DFT results

Compound	Symmetry	Method	Remark	Total magnetic moment [μB per formula unit]
monoclinic Pb2TcBr8	C2/m	r2SCAN+rVV10	-	0.00
RuNiCo2	P4/mmm	LAK	another spin order may be lower	6.54
tetragonal EuTiO3	-	r2SCAN	other calculations of this phase find no net moment	6.97
ZrMn6GaSn5	P-6m2	r2SCAN	-	0.00
LuTh2H6	I4/mmm	r2SCAN+rVV10	-	0.00
rhombohedral NiCo2TiO6	R3	r2SCAN	another spin order may be lower	2.0
cubic CoIrAl	F-43m	PBEsol	another spin order may be lower	2.13
monoclinic Y2CrN3	C2/m	HSE06	-	0.00
cubic CaCu3Ir4O12	Im-3	r2SCAN	the magnetic order is undecided	0.92
double perovskite Mn2FeReO6	-	r2SCAN+U	-	0.00
orthorhombic ScMnGe2	Pbam	r2SCAN	-	0.00
tetragonal UGeS	P4/nmm	PBEsol	other calculations of this phase find no net moment	1.83
orthorhombic Zr2Ge	Fddd	r2SCAN	-	0.00
rhombohedral TiMn4Co10Ga5	R-3m	r2SCAN	-	0.00
orthorhombic K2Ti5O10	Cmcm	SCAN	the magnetic order is undecided	2.00
MnAs2	Pnnm	r2SCAN	-	0.00
hexagonal FeO	P-62m	r2SCAN+U	-	0.00
rhombohedral PbReF6	R-3	BEEF-vdW	another spin order may be lower	3.00
monoclinic K3CrO4	C2	r2SCAN+U	-	1.00
monoclinic RePSe	P21/c	r2SCAN	-	0.00
tetragonal EuRhGa	P4/nmm	PBEsol	another spin order may be lower	7.05
FeNiB	Fmmm	PBE	-	1.93
rhombohedral InTiReO7	R3	r2SCAN	-	0.00
orthorhombic CaPt2AuB	Pmm2	r2SCAN	-	0.00